1. GaZrF7 [P21/c]: r2SCAN unit cell volume (Z = 4) 440.3 Å³
2. Ge3Si5 [Fmm2]: GFN1-xTB (tight binding) conventional cell volume 730.1 Å³, number of formula units Z 4
3. Hf2VCo4NiB2 [P4/mbm]: r2SCAN unit cell volume 230.8 Å³, number of formula units Z 2
4. hexagonal hafnium diboride: PBEsol volume of the unit cell 29.20 Å³, number of atoms in the cell 3